DFT results

r2SCAN run on RbKIrF₆ (space group P312) finished: avg. spin mag. moment per Ir (own + induced) = 1 Bohr magnetons